Within DFT-r2SCAN, intermetallic Zr₂Pt₃Au₃ in No. 155 is found to have an avg. Im ε_inter for λ from 800 to 2500 nm of 29.
the scandium carbide Sc₂C in No. 164 was studied in DFT-r2SCAN, where its avg. Im ε_inter for λ from 800 to 2500 nm equals 15.
Within DFT-r2SCAN, the hafnium niobium carbide HfNb₅C₄ in No. 12 is found to have an avg. Im ε_inter for λ from 800 to 2500 nm of 33.
Within DFT-r2SCAN, Sc4GeSbSe2 in P2/m is found to have an avg. Im ε_inter for λ from 800 to 2500 nm of 7.0.